{"compound": "trigonal Hf3Se4Te2", "space_group": "P-3m1", "method": "HSE06+D3(BJ)", "cell volume V (Z = 1) [Å³]": 226.7}
{"compound": "orthorhombic YZrO2N", "space_group": "Ibca", "method": "r²SCAN", "conventional cell volume (80 atoms) [Å³]": 1118, "volume per atom [Å³]": 13.98}
{"compound": "tetragonal Ca4SbAs", "space_group": "P4/mmm", "method": "HSE12", "unit cell volume [Å³]": 185.7, "number of formula units Z": 1, "volume per atom [Å³]": 30.95}
{"compound": "monoclinic Fe2ReCl10 (iron rhenium chloride)", "space_group": "C2/m", "method": "r2SCAN+U+rVV10", "conventional cell volume (26 atoms) [Å³]": 613.1}
{"compound": "tetragonal LuGa4N5 (lutetium gallium nitride)", "space_group": "I4/m", "method": "r²SCAN", "unit-cell volume [Å³]": 206.6, "number of formula units Z": 2, "volume per atom [Å³]": 10.33}
{"compound": "trigonal Cd2ZnS2Se", "space_group": "P3m1", "method": "GGA-PBE", "unit cell volume (6 atoms) [Å³]": 151.5}
{"compound": "orthorhombic Ag2PdO2 (silver palladium oxide)", "space_group": "Immm", "method": "BEEF-vdW", "cell volume [Å³]": 146.7, "number of atoms in the cell": 10}
{"compound": "orthorhombic ordered HfZrTa0.5Nb0.5N3", "space_group": "Amm2", "method": "r²SCAN", "unit cell volume [Å³]": 275.4, "number of atoms in the cell": 24}
{"compound": "tetragonal Bi2O2Se", "space_group": "I4/mmm", "method": "r2SCAN+D4", "conventional cell volume [Å³]": 183.6, "number of atoms in the cell": 10}
{"compound": "pyrochlore Lu2Zr2O7", "space_group": "Fd-3m", "method": "r²SCAN", "unit cell volume [Å³]": 1129, "number of formula units Z": 8}
{"compound": "tetragonal ordered Ga0.5Al0.5Sb", "space_group": "P-4m2", "method": "GGA-PBEsol", "unit cell volume (4 atoms) [Å³]": 115.8}
{"compound": "tetragonal intermetallic Ca2SnBi", "space_group": "P4/mmm", "method": "HSE", "unit cell volume [Å³]": 118.3, "number of formula units Z": 1}
{"compound": "monoclinic NiP2SnSe6", "space_group": "C2", "method": "vdW-DF-C09", "volume of the conventional unit cell [Å³]": 476.8, "number of formula units Z": 2}
{"compound": "orthorhombic intermetallic Mn5Fe", "space_group": "Amm2", "method": "r2SCAN+rVV10", "unit cell volume (Z = 2) [Å³]": 122.8}
{"compound": "perovskite LuGaO3", "method": "GGA-PBE", "volume of the conventional unit cell (20 atoms) [Å³]": 221.4}
{"compound": "trigonal La3Sb2S", "space_group": "P-3m1", "method": "r²SCAN", "unit cell volume [Å³]": 191.3, "number of formula units Z": 1}